Computed values

Q: What does DFT (r2SCAN) give for Ba12TiO8(O2)6 (space group P4/nmm)?
A: The unit cell volume is 1163 Å³ and the number of formula units Z is 2.

Task: estimate the LAK result for Ta3ZrSi4 (space group No. 6).
Answer: cell volume V 128.2 Å³ and number of formula units Z 1

Task: estimate the DFT-PBEsol result for PuBr3 (space group P63/m).
Answer: cell volume V (8 atoms) 224.5 Å³

Q: What does DFT (r2SCAN) give for PtCaSi3 (space group No. 107)?
A: The unit-cell volume (10 atoms) is 175.7 Å³.